When rhombohedral In₂Ni₇Ca₃ [No. 166] is calculated with DFT-r2SCAN, the reflectivity for light of wavelength 450 nm is 44 %, the reflectivity for light of wavelength 550 nm is 55 %, the reflectivity for light of wavelength 633 nm is 59 % and the reflectivity for light of wavelength 650 nm is 60 %.
We ran DFT-r2SCAN on tetragonal Al₄InAg₃Ba₂ [No. 115] and found that its reflectivity for light of wavelength 450 nm is 48 %, its reflectivity for light of wavelength 550 nm is 57 %, its reflectivity for light of wavelength 633 nm is 62 % and its reflectivity for light of wavelength 650 nm is 62 %.
We ran DFT-r2SCAN on B2 CdSc and found that its reflectivity for light of wavelength 450 nm is 43 %, its reflectivity for light of wavelength 550 nm is 48 %, its reflectivity for light of wavelength 633 nm is 49 % and its reflectivity for light of wavelength 650 nm is 50 %.
We ran DFT-r2SCAN on cubic PtV₆Si [No. 200] and found that its reflectivity for light of wavelength 450 nm is 62 %, its reflectivity for light of wavelength 550 nm is 66 %, its reflectivity for light of wavelength 633 nm is 71 % and its reflectivity for light of wavelength 650 nm is 71 %.